{"compound": "Zn2Sn2AsP3", "space_group": "C2", "system": "Zn vacancy", "method": "r2SCAN with HSE06 band edges", "double donor level (2+/+) above E_v [eV]": 0.39, "double donor level (2+/+) below E_c [eV]": 1.01}
{"compound": "Ba4Sn3O10", "space_group": "I4/mmm", "system": "K on Ba's site, site 4e at 0 0 0.3", "method": "DD-RSH-CAM", "remark": "further charges may be stable", "acceptor level (0/-) above E_v [eV]": 1.67, "acceptor level (0/-) below E_c [eV]": 2.75}
{"compound": "non-crystalline Zn₂₀Sn₂₀O₆₀ (at.%)", "system": "holes trapped by the film itself, mean over sites", "method": "DFT (r2SCAN)", "remark": "the same calculation in HSE06 failed its lab check; a learned potential made the glass", "double donor level (2+/+) above E_v [eV]": -0.08, "donor level (+/0) above E_v [eV]": -0.02, "transition level (2+/0) above E_v [eV]": -0.05}
{"compound": "Pb4Zr3TiO12", "space_group": "P1", "system": "N on O's site, site 1a at 0.03 0.38 0.02", "method": "r2SCAN with HSE06 band edges", "remark": "further charges may be stable", "transition level (3+/-) above E_v [eV]": 1.21, "transition level (3+/-) below E_c [eV]": 2.76}
{"compound": "beta-plumbous oxide", "space_group": "#57", "system": "Pm dopant on a Pb site", "method": "hybrid DFT (HSE06)", "remark": "4f levels left out", "donor level (+/0) above E_v [eV]": 2.96, "donor level (+/0) below E_c [eV]": 0.00}
{"compound": "gallium mononitride", "system": "Se dopant on a N site", "method": "r2SCAN with HSE06 band edges", "remark": "further charges may be stable", "donor level (+/0) above E_v [eV]": 3.17, "donor level (+/0) below E_c [eV]": 0.03}
{"compound": "Cu₂HgSnSe₃S", "space_group": "#8", "system": "vacant Cu site", "method": "r2SCAN with HSE06 band edges", "acceptor level (0/-) above E_v [eV]": 0.07, "acceptor level (0/-) below E_c [eV]": 0.34}
{"compound": "monoclinic hafnium(IV) oxide", "space_group": "#14", "system": "C dopant on an O site complexed with a Ta dopant on a Hf site", "method": "DFT (r2SCAN)", "transition level (4+/3+) above E_v [eV]": 1.75, "triple donor level (3+/2+) above E_v [eV]": 1.60, "transition level (2+/-) above E_v [eV]": 1.87, "double acceptor level (-/2-) above E_v [eV]": 4.73}